Computed values

HSE06+SOC run on Ca2OTe (P4/nmm, No. 129), electron transport finished: thermoelectric power (TEP) at 900 K with doping of 1e+18 per cubic centimetre = -528 μV/K, thermoelectric power (TEP) at 900 K with doping of 1e+19 per cubic centimetre = -332 μV/K, thermoelectric power (TEP) at 900 K with doping of 1e+20 per cubic centimetre = -150 μV/K
r2SCAN+SOC run on BaO6PtTe (P312, No. 149), electron transport finished: thermoelectric power (TEP) at 900 K with doping of 1e+18 per cubic centimetre = -772 μV/K, thermoelectric power (TEP) at 900 K with doping of 1e+19 per cubic centimetre = -574 μV/K, thermoelectric power (TEP) at 900 K with doping of 1e+20 per cubic centimetre = -377 μV/K, thermoelectric power (TEP) at 900 K with doping of 1e+21 per cubic centimetre = -189 μV/K